Computed values

tetragonal Ba₄Sc₃O₁₀ (I4/mmm, tetragonal) | r2SCAN | conventional cell volume: 524.3 Å³ | number of formula units Z: 2
triclinic C₁₃H₁₅NO₄Zn (P1̄, triclinic) | r2SCAN+rVV10 | unit cell volume: 599.1 Å³ | number of atoms in the cell: 68
Lu6Bi2O (Fm-3m) | r2SCAN | unit-cell volume: 854.6 Å³ | number of atoms in the cell: 36
monoclinic TaAsP (C2/m, monoclinic) | PET-OMAD-S (machine-learned potential) | unit cell volume (Z = 4): 200.4 Å³ | volume per atom: 16.70 Å³
Pd7Cd (Fm-3m) | GFN1-xTB (tight binding) | conventional cell volume: 510.2 Å³ | number of atoms in the cell: 32 | volume per atom: 15.95 Å³
CuP2 (P21/c) | PET-OMAD-S+D3(BJ) (machine-learned potential) | unit cell volume: 179.9 Å³ | number of formula units Z: 4
tetragonal UNiGa₅ (P4/mmm, tetragonal) | r2SCAN | volume of the unit cell: 120.9 Å³ | number of formula units Z: 1
hexagonal V₂IrC (P6₃/mmc, hexagonal) | r2SCAN | unit cell volume (8 atoms): 91.12 Å³